DFT results

Crystal & Symmetry & System & Theory & Remark & Result \\
\hline
GaN & - & beryllium–calcium complex (Be_{Ga}–Ca_{Ga}) & r2SCAN & - & binding energy Eb (Be_{Ga}¹⁻ + Ca_{Ga}⁰ ⇌ (Be_{Ga}–Ca_{Ga})¹⁻, positive means attraction) 0.44 eV; binding energy Eb (Be_{Ga}¹⁻ + Ca_{Ga}¹⁻ ⇌ (Be_{Ga}–Ca_{Ga})²⁻, positive means attraction) -0.34 eV \\
bixbyite Sc2O3 & - & hydrogen–hydrogen complex (H_{i}–H_{i}) & HSE06 & - & binding energy Eb (Fermi level at the host's own trapped hole's level, positive means attraction) -0.21 eV; binding energy Eb (Fermi energy at mid-gap, positive means attraction) -0.21 eV; binding energy Eb (Fermi energy at the conduction band edge, positive means attraction) -0.11 eV; binding energy Eb (neutral defects, positive means attraction) 3.69 eV \\
4H-SiC & - & scandium–hydrogen complex (Sc_{Si}–H_{i}) & r2SCAN & - & binding energy Eb (Sc_{Si}¹⁻ + H_{i}¹⁺ ⇌ (Sc_{Si}–H_{i})⁰, positive means attraction) 1.79 eV; binding energy Eb (Sc_{Si}¹⁻ + H_{i}¹⁻ ⇌ (Sc_{Si}–H_{i})²⁻, positive means attraction) 0.14 eV \\
m-ZrO2 & - & nitrogen–yttrium complex (N_{O}–Y_{Zr}) & HSE06 & N_O–Y_Zr(+6) has rearranged away from the named sites; the host may rearrange around N_O–Y_Zr(+6); N_O–Y_Zr(+6) may not be converged; the host may rearrange around Y_Zr(+1) & binding energy Eb (N_{O}⁵⁺ + Y_{Zr}¹⁺ ⇌ (N_{O}–Y_{Zr})⁶⁺, positive means attraction) 1.05 eV \\
h-BN & - & magnesium–vacancy complex (Mg_{B}–V_{B}) & r2SCAN & Mg_B–v_B(+1) can rearrange into a lower defect; Mg_B–v_B can rearrange into a lower defect; v_B can rearrange into a lower defect & binding energy Eb (Mg_{B}¹⁺ + V_{B}⁰ ⇌ (Mg_{B}–V_{B})¹⁺, positive means attraction) 2.93 eV \\
m-HfO2 & - & aluminum–lithium complex (Al_{Hf}–Li_{i}) & r2SCAN & - & binding energy Eb (Al_{Hf}⁰ + Li_{i}¹⁺ ⇌ (Al_{Hf}–Li_{i})¹⁺, positive means attraction) 0.95 eV; binding energy Eb (Al_{Hf}¹⁻ + Li_{i}¹⁺ ⇌ (Al_{Hf}–Li_{i})⁰, positive means attraction) 1.12 eV \\
zircon-type HfSiO4 & - & aluminum–phosphorus complex (Al_{Si}–P_{Si}) & r2SCAN & Al_Si–P_Si(-4) has rearranged away from the named sites; some electrons of Al_Si–P_Si(-4) may be the host's own; some electrons of P_Si(-3) may be the host's own & binding energy Eb (Al_{Si}¹⁻ + P_{Si}³⁻ ⇌ (Al_{Si}–P_{Si})⁴⁻, positive means attraction) -0.70 eV \\
ordered Hf0.5Zr0.5O2 & Pc & aluminum–yttrium complex (Al_{Hf}–Y_{Zr}), an ordered alloy & HSE06 & the host may rearrange around Al_Hf–Y_Zr(0) & binding energy Eb (Al_{Hf}⁰ + Y_{Zr}⁰ ⇌ (Al_{Hf}–Y_{Zr})⁰, positive means attraction) 1.33 eV \\
cubic BAs & - & vacancy–hydrogen complex (V_{As}–H_{i}) & r2SCAN & v_As–H_i can rearrange into a lower defect; v_As(+1) can rearrange into a lower defect & binding energy Eb (V_{As}¹⁺ + H_{i}⁰ ⇌ (V_{As}–H_{i})¹⁺, positive means attraction) 3.36 eV \\
Si & - & antimony–tin complex (Sb_{Si}–Sn_{Si}) & HSE06 & - & binding energy Eb (Sb_{Si}¹⁺ + Sn_{Si}⁰ ⇌ (Sb_{Si}–Sn_{Si})¹⁺, positive means attraction) 0.01 eV \\
rutile GeO2 & P42/mnm & antimony–vacancy complex (Sb_{Ge}–V_{Ge}) & PBE0 & v_Ge can rearrange into a lower defect & binding energy Eb (Sb_{Ge}¹⁺ + V_{Ge}³⁻ ⇌ (Sb_{Ge}–V_{Ge})²⁻, positive means attraction) 1.73 eV \\
wurtzite AlN & P63mc & B on Al's site next to Sc on Al's site & r2SCAN & - & binding energy Eb (B_{Al}¹⁺ + Sc_{Al}⁰ ⇌ (B_{Al}–Sc_{Al})¹⁺, positive means attraction) 0.45 eV; binding energy Eb (B_{Al}⁰ + Sc_{Al}⁰ ⇌ (B_{Al}–Sc_{Al})⁰, positive means attraction) 0.13 eV \\
MgO & Fm-3m & Ti on Mg's site next to interstitial H & HSE06 & - & binding energy Eb (Fermi energy at the valence band edge, positive means attraction) -0.71 eV; binding energy Eb (Fermi energy at mid-gap, positive means attraction) -0.34 eV; binding energy Eb (Fermi energy at the conduction band edge, positive means attraction) 0.96 eV; binding energy Eb (neutral defects, positive means attraction) 2.37 eV \\
α-SnO & P4/nmm & indium–indium complex (In_{Sn}–In_{Sn}) & HSE06 & - & binding energy Eb (In_{Sn}¹⁻ + In_{Sn}¹⁻ + 2 h⁺ ⇌ (In_{Sn}–In_{Sn})⁰, positive means attraction) 0.63 eV; binding energy Eb (In_{Sn}¹⁻ + In_{Sn}¹⁻ + h⁺ ⇌ (In_{Sn}–In_{Sn})¹⁻, positive means attraction) 0.30 eV; binding energy Eb (In_{Sn}¹⁻ + In_{Sn}¹⁻ ⇌ (In_{Sn}–In_{Sn})²⁻, positive means attraction) -0.17 eV \\
beta-Si3N4 & - & hafnium–vacancy complex (Hf_{Si}–V_{Si}) & PBE0 & the host may rearrange around Hf_Si–v_Si(-1); Hf_Si–v_Si can rearrange into a lower defect; v_Si can rearrange into a lower defect & binding energy Eb (Hf_{Si}⁰ + V_{Si}¹⁻ ⇌ (Hf_{Si}–V_{Si})¹⁻, positive means attraction) 1.54 eV \\
bixbyite In2O3 & Ia-3 & Ge on In's site next to W on In's site & HSE06 & - & binding energy Eb (Ge_{In}¹⁺ + W_{In}³⁺ ⇌ (Ge_{In}–W_{In})⁴⁺, positive means attraction) -0.72 eV; binding energy Eb (Ge_{In}¹⁺ + W_{In}³⁺ + 2 e⁻ ⇌ (Ge_{In}–W_{In})²⁺, positive means attraction) -0.47 eV \\
α-quartz SiO2 & - & arsenic–carbon complex (As_{Si}–C_{O}) & PBE0 & As_Si–C_O(-3) has rearranged away from the named sites; the host may rearrange around As_Si–C_O(-3); As_Si–C_O(-3) may not be converged; As_Si–C_O can rearrange into a lower defect & binding energy Eb (As_{Si}¹⁻ + C_{O}²⁻ ⇌ (As_{Si}–C_{O})³⁻, positive means attraction) -0.71 eV \\
zinc-blende SiGe & F-43m & P on Si's site next to a vacancy of Si, an ordered alloy & HSE06 & P_Si–v_Si(+1) can rearrange into a lower defect; P_Si–v_Si can rearrange into a lower defect; P_Si(+1) can rearrange into a lower defect & binding energy Eb (Fermi energy at the valence band edge, positive means attraction) 0.00 eV \\
InGaZnO4 & P2/m & magnesium–vacancy complex (Mg_{Zn}–V_{In}), an ordered alloy & HSE06 & Mg_Zn–v_In(-2) can rearrange into a lower defect; Mg_Zn–v_In can rearrange into a lower defect & binding energy Eb (Fermi energy at mid-gap, positive means attraction) -0.01 eV \\
2H-MoS2 & - & selenium–vacancy complex (Se_{S}–V_{S}) & HSE06 & Se_S–v_S(-1) has its parts in two layers & binding energy Eb (Se_{S}⁰ + V_{S}¹⁻ ⇌ (Se_{S}–V_{S})¹⁻, positive means attraction) 0.02 eV \\
β-Ga2O3 & C2/m & Hf on Ga's site next to Mg on Ga's site & PBE0 & - & binding energy Eb (Hf_{Ga}¹⁺ + Mg_{Ga}⁰ ⇌ (Hf_{Ga}–Mg_{Ga})¹⁺, positive means attraction) 0.25 eV; binding energy Eb (Hf_{Ga}¹⁺ + Mg_{Ga}¹⁻ ⇌ (Hf_{Ga}–Mg_{Ga})⁰, positive means attraction) 0.56 eV \\